DFT results

HSE06 gives Cs2PbO3 in Cmcm a calculated least direct gap of 2.90 eV and a calculated band gap with spin-orbit coupling of 2.88 eV.
r²SCAN predicts that Sc2ZnSn2 in P4/mbm has a states at Fermi level with spin-orbit coupling of 0.37 per eV per atom.
r²SCAN predicts that FrCu(SO4)2 in P-1 has a volume of 15.5 Å³/atom.
r²SCAN+rVV10 shifted to the HSE06 gap predicts that K2PbUSe4 in P2/m has a calculated onset above band gap of 0.41 eV, an onset of direct absorption at 10 per μm of 2.87 eV, a direct absorption at 589 nm of 0.00 per μm and an efficiency of an ideal solar cell 0.5 μm thick by direct absorption of 10.7 %.
r²SCAN+rVV10 predicts that La4RhPtTe2 in P2/m has a field gradient Vzz (Rh) of -2.52 ×10²¹ V/m² and a field gradient's asymmetry (Rh) of 0.03.
PBEsol gives a neutral Te vacancy (next to 1 Mn and 5 Sn) in MnSn4Te5 in I4 (30-atom cell) (remark: not the ground state) a mean outward shift of the defect site's first shell of neighbours of -0.601 Å and a largest shift of a host atom of 3.079 Å.
r²SCAN+SOC predicts that the (11-20) surface plane of Ba2CaAu in R3m (8.9 Å thick film) has a work function of 2.30 eV.
r²SCAN+SOC gives Cr2GaN in P63/mmc a magnetic anisotropy constant of 0.52 MJ/m³ and a magnetic anisotropy energy of 0.075 meV per magnetic atom.